First-principles data

Task: estimate the HSE06 result for an O vacancy in InO3Y (space group P63cm) (crystallographic site 6c, frac. coords. [0.31, 0, 0.1]) (remark: further charges may be stable).
Answer: double donor level (+2/+1) above E_v 2.86 eV, double donor level (+2/+1) below E_c 0.73 eV, donor level (+1/0) above E_v 2.90 eV and donor level (+1/0) below E_c 0.69 eV

Task: estimate the r2SCAN result for Co4Si (space group I4/m).
Answer: a-axis length 5.486 Å, unit-cell edge length c 3.596 Å, crystallographic density D_x 8.097 g/cc, mean nearest-neighbor separation 2.432 Å, shortest Co–X distance (X in the first shell) 2.432 Å and distance from cobalt to the furthest atom in its first coordination sphere 2.512 Å